r2SCAN + SOC predicts that MgLuCsSe3 (Cmcm) has a valence-band spin splitting of 0.00 meV, a linear-in-k valence-band spin-splitting parameter of 0.00 eV Å, a conduction band spin-splitting energy of 0.00 meV and a spin-splitting parameter α of the conduction band of 0.00 eV Å.
r2SCAN + SOC predicts that C16H14Cl2Cu2N2O2 (P21/c) has a valence-band spin splitting of 0.00 meV, a linear-in-k valence-band spin-splitting parameter of 0.00 eV Å, a conduction band spin-splitting energy of 0.00 meV and a spin-splitting parameter α of the conduction band of 0.00 eV Å.
r2SCAN + SOC gives C4H5ON2Br (P-1) a valence-band spin splitting of 0.00 meV, a linear-in-k valence-band spin-splitting parameter of 0.00 eV Å, a conduction band spin-splitting energy of 0.00 meV and a spin-splitting parameter α of the conduction band of 0.00 eV Å.
r2SCAN + SOC gives Na5KH6 (C2/m) a valence-band spin splitting of 0.00 meV, a linear-in-k valence-band spin-splitting parameter of 0.00 eV Å, a conduction band spin-splitting energy of 0.00 meV and a spin-splitting parameter α of the conduction band of 0.00 eV Å.
r2SCAN + SOC gives CaAgNaF4 (Imma) a valence-band spin splitting of 0.00 meV, a linear-in-k valence-band spin-splitting parameter of 0.00 eV Å, a conduction band spin-splitting energy of 0.00 meV and a spin-splitting parameter α of the conduction band of 0.00 eV Å.
r2SCAN + SOC gives bixbyite Al2O3 a valence-band spin splitting of 0.00 meV, a linear-in-k valence-band spin-splitting parameter of 0.00 eV Å, a conduction band spin-splitting energy of 0.00 meV and a spin-splitting parameter α of the conduction band of 0.00 eV Å.
r2SCAN + SOC predicts that CsH2PO4 (P21/c) has a valence-band spin splitting of 0.00 meV, a linear-in-k valence-band spin-splitting parameter of 0.00 eV Å, a conduction band spin-splitting energy of 0.00 meV and a spin-splitting parameter α of the conduction band of 0.00 eV Å.
r2SCAN + SOC gives Au2CaF8 (Pnnm) a valence-band spin splitting of 0.00 meV, a linear-in-k valence-band spin-splitting parameter of 0.00 eV Å, a conduction band spin-splitting energy of 0.00 meV and a spin-splitting parameter α of the conduction band of 0.00 eV Å.